DFT results

## β-MnS [F-43m]
r²SCAN shifted to the HSE06 gap results
direct absorption onset at α = 10 μm⁻¹: 3.98 eV
direct contribution to the absorption coefficient at 589 nm: 0.00 per μm
limiting efficiency of a 0.5-micrometre-thick solar cell based on the direct absorption spectrum: 0.7 %

## ZrO2–crystalline Nb3ZrN4 interface, with 2 O/nm² at the interface
r²SCAN with HSE06 band edges results
remark: a learned potential made the glass; doubtful
Schottky barrier height for holes: 3.701 eV